First-principles data

tetragonal Cs2MgH4 (space group I4/mmm), -2.4% biaxial strain in the (100) plane
functional: PBEsol+D3
energy relative to the unstrained cell: 3.200 meV/atom
mean in-plane stress, positive in tension: -1.265 GPa

monoclinic Ca3Mn2WO9 (space group P21/c)
functional: r2SCAN+U
calculated least direct gap: 0.55 eV